Calculated properties

Te₇₁Sb₁₂Ge₁₁As₆ glass by r2SCAN+rVV10 (remark: a learned potential made the glass; its conductivities tend to be high) -> Cahill-Pohl minimum thermal conductivity at 300 K 0.24 W/(m K), Cahill-Pohl minimum thermal conductivity at high temperature 0.24 W/(m K), longitudinal speed of sound 2.25 km/s, transverse speed of sound 1.20 km/s
amorphous Al43Si34Y23 oxide by r2SCAN+rVV10 (remark: a learned potential made the glass) -> Cahill-Pohl minimum thermal conductivity at 300 K 1.2 W/(m K), Cahill-Pohl minimum thermal conductivity at high temperature 1.4 W/(m K), longitudinal speed of sound 6.37 km/s, transverse speed of sound 3.47 km/s
SnO₂-Ga₂O₃-WO₃ glass (molar ratio 61.5:18.3:20.1) by r2SCAN+rVV10 (remark: a learned potential made the glass) -> Cahill-Pohl minimum thermal conductivity at 300 K 0.94 W/(m K), Cahill-Pohl minimum thermal conductivity at high temperature 1.1 W/(m K), longitudinal speed of sound 5.00 km/s, transverse speed of sound 2.67 km/s
Se₇₀Te₂₅Ag₅ glass by r2SCAN+rVV10 (remark: a learned potential made the glass; its conductivities tend to be high) -> Cahill-Pohl minimum thermal conductivity at 300 K 0.25 W/(m K), Cahill-Pohl minimum thermal conductivity at high temperature 0.25 W/(m K), longitudinal speed of sound 2.17 km/s, transverse speed of sound 1.14 km/s
Se₆₀Ge₃₅As₅ glass by r2SCAN+rVV10 (remark: a learned potential made the glass; its conductivities tend to be high) -> Cahill-Pohl minimum thermal conductivity at 300 K 0.28 W/(m K), Cahill-Pohl minimum thermal conductivity at high temperature 0.29 W/(m K), longitudinal speed of sound 2.33 km/s, transverse speed of sound 1.29 km/s
Hf₁₈.₁₈La₁₈.₁₈O₆₃.₆₄ glass by r2SCAN+rVV10 (remark: a learned potential made the glass) -> Cahill-Pohl minimum thermal conductivity at 300 K 0.78 W/(m K), Cahill-Pohl minimum thermal conductivity at high temperature 0.85 W/(m K), longitudinal speed of sound 4.54 km/s, transverse speed of sound 2.31 km/s
Se₅₆S₃₁As₁₃ glass by r2SCAN+rVV10 (remark: a learned potential made the glass; its conductivities tend to be high) -> Cahill-Pohl minimum thermal conductivity at 300 K 0.25 W/(m K), Cahill-Pohl minimum thermal conductivity at high temperature 0.25 W/(m K), longitudinal speed of sound 2.09 km/s, transverse speed of sound 1.08 km/s
Ta₂O₅-Y₂O₃-HfO₂ glass (molar ratio 52.3:27.9:19.8) by r2SCAN+rVV10 (remark: a learned potential made the glass) -> Cahill-Pohl minimum thermal conductivity at 300 K 0.85 W/(m K), Cahill-Pohl minimum thermal conductivity at high temperature 0.93 W/(m K), longitudinal speed of sound 4.57 km/s, transverse speed of sound 2.40 km/s
amorphous Al68La32 oxide by r2SCAN+rVV10 (remark: a learned potential made the glass) -> Cahill-Pohl minimum thermal conductivity at 300 K 0.98 W/(m K), Cahill-Pohl minimum thermal conductivity at high temperature 1.1 W/(m K), longitudinal speed of sound 5.52 km/s, transverse speed of sound 2.87 km/s
Se₄₅Ge₃₇Si₁₈ glass by r2SCAN+rVV10 (remark: a learned potential made the glass; its conductivities tend to be high) -> Cahill-Pohl minimum thermal conductivity at 300 K 0.41 W/(m K), Cahill-Pohl minimum thermal conductivity at high temperature 0.42 W/(m K), longitudinal speed of sound 3.15 km/s, transverse speed of sound 1.81 km/s
HfO₂-Lu₂O₃-Al₂O₃ glass (molar ratio 84.4:9.2:6.4) by r2SCAN+rVV10 (remark: a learned potential made the glass) -> Cahill-Pohl minimum thermal conductivity at 300 K 0.91 W/(m K), Cahill-Pohl minimum thermal conductivity at high temperature 1.0 W/(m K), longitudinal speed of sound 4.70 km/s, transverse speed of sound 2.50 km/s
Ta₂O₅-Al₂O₃-GeO₂ glass (molar ratio 41.5:21.1:37.4) by r2SCAN+rVV10 (remark: a learned potential made the glass) -> Cahill-Pohl minimum thermal conductivity at 300 K 0.82 W/(m K), Cahill-Pohl minimum thermal conductivity at high temperature 0.89 W/(m K), longitudinal speed of sound 4.27 km/s, transverse speed of sound 2.41 km/s